B6Sb (R-3m) by r²SCAN => total spin moment 0.00 μB per formula unit
H-phase Ti2CS by r²SCAN => total spin moment 0.00 μB per formula unit
CoMo (Pm-3m) by HSE12s (remark: not the ground state) => net magnetic moment per f.u. 2.44 Bohr magnetons
TiNbB4 (Pmmm) by DFT-LDA => total spin moment 0.00 μB per formula unit
MgGe2Se2 (P-3m1) by r²SCAN+rVV10 => total spin moment 0.00 μB/formula unit
CsTa14W2Si16N40 (C2) by r²SCAN (remark: the magnetic order is undecided) => total spin moment per formula unit 2.14 μB
IrGe4 (P3121) by r²SCAN => net magnetic moment 0.00 μB per formula unit
BaAgZnO3 (Cm) by r²SCAN => total spin moment 0.00 μB per formula unit